* Pt9Ag17Si (space group R3m): r2SCAN magnetic moment per formula unit 0.00 μB